r2SCAN + SOC run on CaIn2O4 in Pnma, electrons finished: largest ratio of power factor to scattering time at 300 K = 2.2 ×10¹⁰ W/(m K² s), largest ratio of power factor to scattering time at 600 K = 6.1 ×10¹⁰ W/(m K² s), largest ratio of power factor to scattering time at 900 K = 11 ×10¹⁰ W/(m K² s)
HSE06 + SOC run on Ca2CdAs2 in Cmc21, electrons finished: (S²σ/τ)_max at T = 300 K subject to abs(S) ≥ 100 μV/K = 3.4 ×10¹⁰ W/(m K² s)
HSE06 + SOC run on corundum-type indium sesquioxide in R-3c, holes finished: largest ratio of power factor to scattering time at 300 K = 38 ×10¹⁰ W/(m K² s), largest ratio of power factor to scattering time at 600 K = 49 ×10¹⁰ W/(m K² s), largest ratio of power factor to scattering time at 900 K = 54 ×10¹⁰ W/(m K² s)
r2SCAN + SOC run on Bi2OF4 in C2/c, electrons finished: largest ratio of power factor to scattering time at 300 K = 8.8 ×10¹⁰ W/(m K² s), largest ratio of power factor to scattering time at 600 K = 14 ×10¹⁰ W/(m K² s), largest ratio of power factor to scattering time at 900 K = 16 ×10¹⁰ W/(m K² s)
HSE06 + SOC run on C8H10K4O13 in C2, holes (remark: The holes are so heavy that they may hop rather than move in bands, which the calculation assumes) finished: largest ratio of power factor to scattering time at 300 K = 4.7 ×10¹⁰ W/(m K² s), largest ratio of power factor to scattering time at 600 K = 5.3 ×10¹⁰ W/(m K² s), largest ratio of power factor to scattering time at 900 K = 5.0 ×10¹⁰ W/(m K² s)
HSE06 + SOC run on lead disulfide in Pa-3, electrons finished: largest ratio of power factor to scattering time at 300 K = 22 ×10¹⁰ W/(m K² s), largest ratio of power factor to scattering time at 600 K = 41 ×10¹⁰ W/(m K² s), largest ratio of power factor to scattering time at 900 K = 47 ×10¹⁰ W/(m K² s)
r2SCAN + SOC run on Na3B3O4(OH)4 in Cc, holes (remark: The holes are so heavy that they may hop rather than move in bands, which the calculation assumes) finished: largest ratio of power factor to scattering time at 300 K = 6.2 ×10¹⁰ W/(m K² s), largest ratio of power factor to scattering time at 600 K = 5.3 ×10¹⁰ W/(m K² s), largest ratio of power factor to scattering time at 900 K = 4.4 ×10¹⁰ W/(m K² s)
r2SCAN + SOC run on Ni3Ga7 in Im-3m, electrons (remark: The undoped crystal's own electrons and holes change the coefficient by 10 μV/K or more up to 10²¹ per cm³ at 300 K, up to 10²¹ at 600 K and up to 10²¹ at 900 K, and the second set's often at heavier doping and lower temperature too. Those values hang on the overlap, and on giving electrons and holes the same relaxation time. HSE06 gives these bands no gap) finished: largest ratio of power factor to scattering time at 300 K = 0.81 ×10¹⁰ W/(m K² s), largest ratio of power factor to scattering time at 600 K = 2.5 ×10¹⁰ W/(m K² s), largest ratio of power factor to scattering time at 900 K = 5.1 ×10¹⁰ W/(m K² s)
r2SCAN + SOC run on CdSnSbAs in I212121, electrons (remark: The undoped crystal's own electrons and holes change the coefficient by 10 μV/K or more up to 10¹⁸ per cm³ at 300 K, up to 10¹⁹ at 600 K and up to 10¹⁹ at 900 K, and the second set's often at heavier doping and lower temperature too. Those values hang on the gap, and on giving electrons and holes the same relaxation time. r2SCAN usually makes a gap too narrow. HSE06 gives these bands a gap of 0.01 eV) finished: (S²σ/τ)_max at T = 600 K subject to abs(S) ≥ 100 μV/K = 12 ×10¹⁰ W/(m K² s)
r2SCAN + SOC run on C2H6KN4O4P in Fdd2, electrons (remark: The electrons are so heavy that they may hop rather than move in bands, which the calculation assumes) finished: largest ratio of power factor to scattering time at 300 K = 7.8 ×10¹⁰ W/(m K² s), largest ratio of power factor to scattering time at 600 K = 10 ×10¹⁰ W/(m K² s), largest ratio of power factor to scattering time at 900 K = 11 ×10¹⁰ W/(m K² s)
r2SCAN + SOC run on antiperovskite Er3AlC, holes (remark: The undoped crystal's own electrons and holes change the coefficient by 10 μV/K or more up to 10²⁰ per cm³ at 300 K, up to 10²¹ at 600 K and up to 10²¹ at 900 K, and the second set's often at heavier doping and lower temperature too. Those values, of which some even have their sign reversed, hang on the overlap, and on giving electrons and holes the same relaxation time. r2SCAN can close a real gap. In the DFT code and without spin-orbit coupling, HSE06 gives these bands no gap) finished: largest ratio of power factor to scattering time at 300 K = 7.5 ×10¹⁰ W/(m K² s), largest ratio of power factor to scattering time at 600 K = 18 ×10¹⁰ W/(m K² s), largest ratio of power factor to scattering time at 900 K = 18 ×10¹⁰ W/(m K² s)
HSE06 + SOC run on AsSeS in C2/m, electrons finished: (S²σ/τ)_max at T = 300 K subject to abs(S) ≥ 100 μV/K = 5.1 ×10¹⁰ W/(m K² s), (S²σ/τ)_max at T = 600 K subject to abs(S) ≥ 100 μV/K = 17 ×10¹⁰ W/(m K² s), (S²σ/τ)_max at T = 900 K subject to abs(S) ≥ 100 μV/K = 40 ×10¹⁰ W/(m K² s)
HSE06 + SOC run on chondrodite Mg5Si2O8F2, electrons finished: largest ratio of power factor to scattering time at 300 K = 2.8 ×10¹⁰ W/(m K² s), largest ratio of power factor to scattering time at 600 K = 7.7 ×10¹⁰ W/(m K² s), largest ratio of power factor to scattering time at 900 K = 14 ×10¹⁰ W/(m K² s)
r2SCAN + SOC run on Hf2N2S in Immm, holes finished: largest ratio of power factor to scattering time at 300 K = 7.4 ×10¹⁰ W/(m K² s), largest ratio of power factor to scattering time at 600 K = 18 ×10¹⁰ W/(m K² s), largest ratio of power factor to scattering time at 900 K = 27 ×10¹⁰ W/(m K² s)
HSE06 + SOC run on Cd2ZnSe3 in Imm2, holes finished: (S²σ/τ)_max at T = 600 K subject to abs(S) ≥ 100 μV/K = 23 ×10¹⁰ W/(m K² s)
r2SCAN + SOC run on CuPt-type In0.5Ga0.5As, electrons (remark: The undoped crystal's own electrons and holes change the coefficient by 10 μV/K or more up to 10¹⁸ per cm³ at 600 K and up to 10¹⁹ at 900 K, and the second set's often at heavier doping and lower temperature too. Those values hang on the gap, and on giving electrons and holes the same relaxation time. r2SCAN usually makes a gap too narrow. HSE06 gives these bands a gap of 0.38 eV) finished: largest ratio of power factor to scattering time at 300 K = 0.60 ×10¹⁰ W/(m K² s), largest ratio of power factor to scattering time at 600 K = 2.7 ×10¹⁰ W/(m K² s), largest ratio of power factor to scattering time at 900 K = 6.6 ×10¹⁰ W/(m K² s)
HSE06 + SOC run on Be2SnGeP4 in I-4, electrons finished: (S²σ/τ)_max at T = 300 K subject to abs(S) ≥ 100 μV/K = 7.2 ×10¹⁰ W/(m K² s), (S²σ/τ)_max at T = 600 K subject to abs(S) ≥ 100 μV/K = 33 ×10¹⁰ W/(m K² s)
HSE06 + SOC run on BiCuSCl2 in Cmcm, holes finished: largest ratio of power factor to scattering time at 300 K = 17 ×10¹⁰ W/(m K² s), largest ratio of power factor to scattering time at 600 K = 33 ×10¹⁰ W/(m K² s), largest ratio of power factor to scattering time at 900 K = 43 ×10¹⁰ W/(m K² s)
HSE06 + SOC run on ordered Hf0.5Zr0.5O2 in I41/a, electrons finished: (S²σ/τ)_max at T = 300 K subject to abs(S) ≥ 100 μV/K = 4.4 ×10¹⁰ W/(m K² s)
HSE06 + SOC run on palladium dinitrate in P21/c, electrons (remark: The electrons are so heavy that they may hop rather than move in bands, which the calculation assumes) finished: largest ratio of power factor to scattering time at 300 K = 8.7 ×10¹⁰ W/(m K² s), largest ratio of power factor to scattering time at 600 K = 8.4 ×10¹⁰ W/(m K² s), largest ratio of power factor to scattering time at 900 K = 7.1 ×10¹⁰ W/(m K² s)
r2SCAN + SOC run on wurtzite-stannite Cu2HgSiS4, electrons (remark: The undoped crystal's own electrons and holes change the coefficient by 10 μV/K or more up to 10¹⁸ per cm³ at 900 K, and the second set's often at heavier doping and lower temperature too. Those values hang on the gap, and on giving electrons and holes the same relaxation time. r2SCAN usually makes a gap too narrow. HSE06 gives these bands a gap of 1.64 eV) finished: largest ratio of power factor to scattering time at 300 K = 1.9 ×10¹⁰ W/(m K² s), largest ratio of power factor to scattering time at 600 K = 13 ×10¹⁰ W/(m K² s), largest ratio of power factor to scattering time at 900 K = 29 ×10¹⁰ W/(m K² s)
r2SCAN + SOC run on Hg3BeS4 in I-42m, holes (remark: The undoped crystal's own electrons and holes change the coefficient by 10 μV/K or more up to 10¹⁸ per cm³ at 900 K, and the second set's often at heavier doping and lower temperature too. Those values hang on the gap, and on giving electrons and holes the same relaxation time. r2SCAN usually makes a gap too narrow. HSE06 gives these bands a gap of 1.38 eV) finished: largest ratio of power factor to scattering time at 300 K = 18 ×10¹⁰ W/(m K² s), largest ratio of power factor to scattering time at 600 K = 50 ×10¹⁰ W/(m K² s), largest ratio of power factor to scattering time at 900 K = 73 ×10¹⁰ W/(m K² s)
r2SCAN + SOC run on BaZnZr2N4 in Cmcm, electrons (remark: The undoped crystal's own electrons and holes change the coefficient by 10 μV/K or more up to 10¹⁸ per cm³ at 900 K, and the second set's often at heavier doping and lower temperature too. Those values hang on the gap, and on giving electrons and holes the same relaxation time. r2SCAN usually makes a gap too narrow. HSE06 gives these bands a gap of 1.49 eV) finished: largest ratio of power factor to scattering time at 300 K = 3.7 ×10¹⁰ W/(m K² s), largest ratio of power factor to scattering time at 600 K = 11 ×10¹⁰ W/(m K² s), largest ratio of power factor to scattering time at 900 K = 19 ×10¹⁰ W/(m K² s)
r2SCAN + SOC run on bismuth trioxide in P63mc, electrons finished: largest ratio of power factor to scattering time at 300 K = 6.5 ×10¹⁰ W/(m K² s), largest ratio of power factor to scattering time at 600 K = 18 ×10¹⁰ W/(m K² s), largest ratio of power factor to scattering time at 900 K = 30 ×10¹⁰ W/(m K² s)